Simulation summary

- monoclinic LiBe₅NOF₁₂ in Cm: HSE06+D3 volume 16.5 Å³ per atom
- tetragonal Ag₂ZrF₆ in P4₂/mnm: DFT-r2SCAN (remark: has imaginary modes; without LO-TO splitting) highest zone-center phonon frequency 577 cm⁻¹
- orthorhombic ordered In₀.₇₅Ga₀.₂₅Sb in I2₁2₁2₁: TM calculated band gap 0.00 eV
- tetragonal MnNiAg₆ in I4/mmm, external pressure of 12 GPa: PET-OMat-S (machine-learned potential) volume 15.1 Å³ per atom
- tetragonal CuIn₄ in I4/mmm: DFT-r2SCAN unscreened plasma energy of free electrons 7.48 eV, least unscreened plasma energy over polarisations 6.72 eV, lowest plasmon 11.52 eV, plasmonic quality −ε1/ε2 at 633 nm 1.5, sunlight absorbed by an opaque piece 17 %, daylight through a 10 nm film 16 %
- trigonal LaScCu₂Si₂ in P3̄m1: DFT-r2SCAN volume 18.4 Å³ per atom
- KMgAlH6 in P312: DFT-r2SCAN nearest neighbours (Al–H) 1.75 Å, nearest neighbours (Mg–H) 1.93 Å, nearest neighbours (K–H) 2.60 Å
- orthorhombic Zn₂AlO₂N in Cmc2₁, Si replacing Al: r²SCAN with HSE06 band edges transition level above valence band (+1/0) 3.26 eV, transition level below conduction band (+1/0) 0.05 eV
- tetragonal CaMnFeC₂ in I4̄m2: DFT-r2SCAN volume 12.0 Å³ per atom
- monoclinic Rb₂IrCl₂F₄ in C2/m: DFT-r2SCAN distance to the next valence band of its spin 0.02 eV
- Ca2LaNi4In2 in C2/m: DFT-r2SCAN resistivity times mean free path along worst axis 29.8 ×10⁻¹⁶ Ω m²
- tetragonal CoAl₅ in P4/mmm: EAM (force field) volume 15.7 Å³ per atom
- quartz (silicon(IV) oxide) in P3₂21, complex of an interstitial F atom and Zr replacing Si: DFT-HSE06 (remark: Zr_Si–F_i(+1) can rearrange into a lower defect; Zr_Si–F_i can rearrange into a lower defect; the host may rearrange around Zr_Si–F_i(+1)) net spin moment (charge +1) 0 μB
- PbAt2, sheet, two layers, parallel, At over Pb: PBEsol+SOC ionization potential 5.14 eV
- tetragonal Cr₂Co in I4/mmm, neutral Cr on the Co site, 27 atoms per supercell: DFT-r2SCAN density of states within about 0.4 eV of the Fermi level 0.887 states/eV per atom
- Ni2IrGa3 in P4/mmm, 193Ir Mössbauer spectrum: DFT-r2SCAN isomer shift against Ir metal (Ir) -1.01 mm/s